Simulation summary

| Formula | Space group | Case | Theory | Film's refractive index n at 248 nm | Film's extinction coefficient k at 248 nm |
|---|---|---|---|---|---|
| BaBi3O4SeI | Pmn21 | gap: own, wavelength: 248, period: 100, width: 30, height: 150 | r2SCAN with the gap of VASP's r2SCAN, with independent particles | 2.57 | 1.44 |